tetragonal CoCu₂Al₇ [P4/mnc] by r2SCAN meta-GGA → cobalt 3d occupation number per atom 8.1, centroid of the occupied Co 3d PDOS (EF = 0) -2.34 eV, copper 3d occupation number per atom 9.7, centroid of the occupied Cu 3d PDOS (EF = 0) -4.39 eV, aluminum 3p occupation number per atom 2.2, centroid of the occupied Al 3p PDOS (EF = 0) -4.33 eV
orthorhombic HfTaN₃ [Pnma] by r2SCAN meta-GGA → hafnium 5d occupation number per atom 2.0, centre of gravity of the occupied Hf 5d states with respect to the top of the valence band -4.16 eV, tantalum 5d occupation number per atom 2.6, centre of gravity of the occupied Ta 5d states with respect to the top of the valence band -4.40 eV, nitrogen 2p occupation number per atom 4.1, centre of gravity of the occupied N 2p states with respect to the top of the valence band -3.58 eV
monoclinic MgGa [C2/m] by r2SCAN meta-GGA → gallium 4s occupation number per atom 1.5, centroid of the occupied Ga 4s PDOS (EF = 0) -5.99 eV, gallium 4p occupation number per atom 2.8, centroid of the occupied Ga 4p PDOS (EF = 0) -3.17 eV
NH4CuPO4·H2O [Pmn21] by r2SCAN+U+rVV10 → nitrogen 2p occupation number per atom 4.2, centre of gravity of the occupied N 2p states with respect to the top of the valence band -8.01 eV, hydrogen 1s occupation number per atom 0.4, centre of gravity of the occupied H 1s states with respect to the top of the valence band -8.29 eV, copper 3d occupation number per atom 9.2, centre of gravity of the occupied Cu 3d states with respect to the top of the valence band -3.93 eV